Simulation summary

BaTiO₃ (barium titanium oxide) (I4/m) by DFT (PBEsol) -> cell volume (40 atoms) 596.9 Å³, volume per atom 14.92 Å³
ScAsO4 (Pbcn) by SevenNet-0 (machine-learned potential) -> conventional cell volume 265.5 Å³, number of atoms in the cell 24, volume per atom 11.06 Å³
cubic RbPbBr3 (Pm-3m) by HSEsol -> cell volume (5 atoms) 202.1 Å³
Al₈Rh₂Eu₂Si₃Ge (I4mm) by DFT (PBEsol) -> volume of the unit cell (32 atoms) 567.2 Å³, volume per atom 17.72 Å³
Ca₃SrN₂F₂ (R-3m) by r2SCAN meta-GGA -> cell volume V (hexagonal axes) 784.0 Å³, number of atoms in the cell 48
Al₆CuRu₂ (Immm) by HSE06 hybrid DFT -> conventional cell volume (18 atoms) 296.6 Å³, volume per atom 16.48 Å³
Sc4RuPd3 (P4/mmm) by r2SCAN meta-GGA -> unit cell volume (8 atoms) 139.4 Å³, volume per atom 17.42 Å³
gamma-CuTi-type AgTi by DFT (PBEsol) -> volume of the unit cell 66.29 Å³, number of formula units Z 2
Zr₂LaKO₆ (Pmm2) by SevenNet-0 (machine-learned potential) -> conventional cell volume 147.9 Å³, number of formula units Z 1
B1 aluminium nitride by r2SCAN+D3(BJ)-ATM -> unit cell volume (Z = 4) 65.34 Å³, volume per atom 8.167 Å³
Al₆Co₅ (Immm) by HSE06 hybrid DFT -> cell volume V (22 atoms) 263.3 Å³
ilmenite silver metaantimonate (R-3) by PET-OMat-S (machine-learned potential) -> cell volume (hexagonal axes) 432.2 Å³, number of atoms in the cell 30
Y₈P₃I₈ (R-3m) by r2SCAN+rVV10 -> unit cell volume (hexagonal axes) 1808 Å³, number of atoms in the cell 57, volume per atom 31.72 Å³
Ga₇Cd₁₆Ag₈AsS₃₂ (Cm) by r2SCANh -> volume of the conventional unit cell 3016 Å³, number of formula units Z 2, volume per atom 23.56 Å³
kesterite CZGS by HSE06 hybrid DFT -> volume of the conventional unit cell 302.8 Å³, number of atoms in the cell 16
Ca4TeS3 (Pm-3m) by DFT (PBEsol) -> volume of the unit cell 198.7 Å³, number of formula units Z 1
Ti₂LiCl₆ (Fdd2) by DFT (PBE) -> conventional cell volume 1580 Å³, number of atoms in the cell 72, volume per atom 21.95 Å³
Ti₂LaLiO₆ (Pmc2₁) by r2SCAN meta-GGA -> unit cell volume 229.2 Å³, number of atoms in the cell 20
WMoBa₂O₈ (I-4) by PET-MAD-S 1.6 (machine-learned potential) -> unit-cell volume 403.0 Å³, number of atoms in the cell 24
NbRuAs (P-62m) by DFT (PBEsol) -> unit cell volume (Z = 3) 135.9 Å³
NbZrGe (I4/mmm) by r2SCAN meta-GGA -> volume of the conventional unit cell 223.2 Å³, number of atoms in the cell 12
spinel MgIn2O4 (Fd-3m) by r2SCAN meta-GGA -> unit cell volume (56 atoms) 715.7 Å³, volume per atom 12.78 Å³
CuNiMn₂ (R3m) by DFT (PBEsol) -> cell volume V (hexagonal axes) 127.1 Å³, number of formula units Z 3
Cs2BiCl6 (P-3m1) by r2SCAN meta-GGA -> unit cell volume 294.0 Å³, number of formula units Z 1
ordered Mg₀.₂Cd₀.₈O (I4/m) by HSE06 hybrid DFT -> unit cell volume 247.2 Å³, number of atoms in the cell 20
NbI₂Cl₂ (Immm) by HSE06+D3 -> unit cell volume 573.4 Å³, number of atoms in the cell 20
MoCu6 (P-1) by r2SCAN meta-GGA -> unit cell volume (Z = 6) 510.3 Å³
MnMg₅Se₂Te₄ (Cm) by DFT (PBE) -> unit cell volume 752.2 Å³, number of atoms in the cell 24
Al₆CuSb₂ (P-62m) by SG4 -> unit cell volume (9 atoms) 170.5 Å³
WTi (Cmmm) by DFT (PBE) -> unit cell volume 64.68 Å³, number of atoms in the cell 4, volume per atom 16.17 Å³
VMoTaO6 (P42nm) by SevenNet-l3i5 (machine-learned potential) (remark: not the ground state; doubtful: it relaxed to a cell whose proportions differ from the given one's by over 8%) -> volume of the unit cell 211.7 Å³, number of atoms in the cell 18
PtCa₂ (Pa-3) by DFT (PBE) -> volume of the conventional unit cell (Z = 4) 355.2 Å³, volume per atom 29.60 Å³